First-principles data

r2SCAN+U gives V2UNa2O6 (C2/m) an effective mass of holes in the b direction of 0.95 mₑ, a hole mass along an axis tilted 14° from [101] of 8.0 mₑ and a hole mass along an axis tilted 10° from [10−1] of 32 mₑ.

r2SCAN+rVV10 gives a film of Ho(10-10) on FeS2(100) (remark: this method failed a lab check: work of separation) a work of separation per unit area of 3.42 J/m².

HSE12 gives the (010) surface of Ga2Ge2O7 (C2/m) (4.3 Å film) a calculated Eg^dir of 4.298 eV.

r2SCAN with HSE06 band edges gives a V_Zn center in Ga4ZnAs4S (R3m) (in the growth that favours it most) a formation energy at the VBM for charge state 0 of 1.63 eV, a formation energy at the VBM for charge state -1 of 1.66 eV and a formation energy at the VBM for charge state -2 of 1.81 eV.

r²SCAN gives the (101) surface of Cs5KTi2O7 (Pc) a surface formation energy of 0.23 J/m².

GGA-PBEsol gives TaSnSe2 (P-6m2) a lowest zone-center optical phonon frequency (negative if imaginary) of 29.01 1/cm.

r²SCAN gives ScSeS (P21) an atomic volume of 20.9 Å^3/atom.

PBEsol+DMFT predicts that the (001) surface of Ni5Pt2Co2 (C2/m) (10.8 Å film) has a maximum PM-phase persistent d-shell moment of 1.760 Bohr magnetons and an instantaneous d-shell moment (maximum over sites) of 1.941 Bohr magnetons.

r2SCAN+rVV10 gives tunisite (NaCa2Al4(CO3)4(OH)8Cl) a Bader partial charge averaged over Cl sites of -0.77 e.

r2SCAN+rVV10 predicts that the Ti(0001)–anatase-structured TiO2(001) interface has an interfacial spacing d of 1.11 Å.

r2SCAN+rVV10 predicts that Bi2NdK3Se6 (C2/m) has an average Bader volume of K of 21.5 Å³, an average Bader volume of Nd of 20.2 Å³, an average Bader volume of Bi of 23.8 Å³ and an average Bader volume of Se of 38.2 Å³.

r2SCAN+U+rVV10 gives TcCu2KBr8 (P-1) an atomic volume of 28.4 Å^3/atom.